r2SCAN+U run on Ca7Cu8NiO16 (Amm2, No. 38) finished: net magnetic moment = 0.00 μB/formula unit
r2SCAN run on Ba3Ti2MnO9 (P-3m1, No. 164) (remark: other calculations of this phase find no net moment) finished: net magnetic moment = 3.0 μB per formula unit
r2SCAN+rVV10 run on NaCeP2Se6 (P21/c, No. 14) finished: total magnetic moment = 1.0 μB per formula unit
r2SCAN+rVV10 run on CaLa2SnO6 (P21/c, No. 14) finished: magnetic moment per formula unit = 0.00 μB
r2SCAN+U run on Ho2Mn2O7 (P21, No. 4) (remark: 4f moments left out; the magnetic order is undecided) finished: net moment = 6.00 μB/formula unit
r2SCAN run on MoRu2Co (P-6m2, No. 187) (remark: another spin order may be lower) finished: magnetic moment per formula unit = 2.20 μB
r2SCAN run on Sr2LaFe3O9 (P-3m1, No. 164) (remark: other calculations of this phase find no net moment) finished: net magnetic moment = 12.05 μB per formula unit
AM05 run on Pd8Mn (I4/mmm, No. 139) finished: total magnetic moment per formula unit = 5.35 μB